r2SCAN run on LiNi2Si [Fm-3m], (110) surface, no spin finished: work function = 4.0 eV